With SevenNet-0 (machine-learned potential), we obtain for Bi<sub>2</sub>O<sub>2</sub>Se (space group I4/mmm, #139) a volume of the conventional unit cell of 190.8 Å³, a number of formula units Z of 2 and a volume per atom of 19.08 Å³.
With r2SCAN, we obtain for Ca<sub>5</sub>CAs<sub>2</sub> (space group P2<sub>1</sub>/c, #14) a volume of the conventional unit cell of 802.2 Å³, a number of atoms in the cell of 32 and a volume per atom of 25.07 Å³.
Calculations on Fe<sub>7</sub>Co (space group Im-3m, #229) with EAM (force field) yield a volume of the conventional unit cell (16 atoms) of 186.3 Å³.
With r2SCAN, we obtain for ThNi<sub>4</sub>Si (space group Cmmm, #65) a volume of the conventional unit cell of 167.0 Å³ and a number of formula units Z of 2.
Calculations on Y<sub>3</sub>AlC<sub>3</sub> (space group Pmma, #51) with r2SCAN+D4 yield a volume of the conventional unit cell (Z = 2) of 249.6 Å³.
Calculations on Al<sub>3</sub>P<sub>2</sub>N (space group P3m1, #156) with PET-OMAD-S (machine-learned potential) yield a volume of the conventional unit cell of 101.0 Å³, a number of atoms in the cell of 6 and a volume per atom of 16.83 Å³.
Calculations on Y<sub>3</sub>FeNi (space group C2/m, #12) with r2SCAN yield a volume of the conventional unit cell (Z = 4) of 469.8 Å³.
With r2SCAN, we obtain for Rh<sub>6</sub>IrCu (space group P4/mmm, #123) a volume of the conventional unit cell (8 atoms) of 108.6 Å³.
With PET-OMat-S (machine-learned potential), we obtain for Hg<sub>4</sub>SSe<sub>2</sub>Te (space group Cm, #8) a volume of the conventional unit cell of 521.2 Å³ and a number of formula units Z of 2.
With SevenNet-l3i5 (machine-learned potential), we obtain for MnFeCoPd (space group I-4m2, #119) (remark: not the ground state) a volume of the conventional unit cell of 98.60 Å³ and a number of formula units Z of 2.
With PBEsol, we obtain for MnPt<sub>8</sub> (space group I4/mmm, #139) a volume of the conventional unit cell (18 atoms) of 265.8 Å³.
With PBEsol, we obtain for Sc<sub>2</sub>Pd<sub>3</sub>Ag (space group P4mm, #99) a volume of the conventional unit cell of 100.7 Å³ and a number of atoms in the cell of 6.
Calculations on La<sub>3</sub>TaO<sub>7</sub> (space group Cmmm, #65) with MACE-MPA-0 (machine-learned potential) yield a volume of the conventional unit cell of 342.1 Å³ and a number of atoms in the cell of 22.
With r2SCAN, we obtain for Ir<sub>2</sub>Ni<sub>6</sub>TaSi<sub>3</sub> (space group Pm, #6) a volume of the conventional unit cell (12 atoms) of 144.4 Å³.
Calculations on B1 LuS with PBEsol yield a volume of the conventional unit cell of 149.4 Å³ and a number of formula units Z of 4.
Calculations on ordered TiS<sub>1.5</sub>Se<sub>0.5</sub> (space group C2/m, #12) with rev-vdW-DF2 yield a volume of the conventional unit cell of 466.9 Å³ and a number of atoms in the cell of 24.
Calculations on Zr<sub>6</sub>TaIn<sub>3</sub>C<sub>6</sub>Bi<sub>2</sub> (space group Pm, #6) with r2SCAN+rVV10 yield a volume of the conventional unit cell (Z = 2) of 631.1 Å³.
With r2SCAN+rVV10, we obtain for BaAuTeF (space group P4<sub>2</sub>/ncm, #138) a volume of the conventional unit cell of 413.8 Å³, a number of formula units Z of 4 and a volume per atom of 25.86 Å³.
With r2SCAN+D3(BJ)-ATM, we obtain for Sr<sub>3</sub>GeO (space group Pnma, #62) a volume of the conventional unit cell of 509.0 Å³, a number of formula units Z of 4 and a volume per atom of 25.45 Å³.
With PBEsol+D3, we obtain for zinc-blende GaN (space group F-43m) a volume of the conventional unit cell (8 atoms) of 90.88 Å³.
Calculations on CsCuZn2Se3 (space group Ama2) with HSE06 yield a volume of the conventional unit cell of 707.0 Å³, a number of atoms in the cell of 28 and a volume per atom of 25.25 Å³.
Calculations on BaY<sub>2</sub>O<sub>4</sub> (space group Pmmn, #59) with r2SCAN+rVV10 yield a volume of the conventional unit cell of 504.8 Å³ and a number of formula units Z of 4.
With r2SCAN, we obtain for Y<sub>4</sub>Ir<sub>3</sub>Ge (space group Pmm2, #25) a volume of the conventional unit cell (8 atoms) of 175.0 Å³ and a volume per atom of 21.88 Å³.
With PET-OMat-S+D3(BJ) (machine-learned potential), we obtain for Cs4SnPb3Br12 (space group Im-3m) a volume of the conventional unit cell (Z = 2) of 1645 Å³.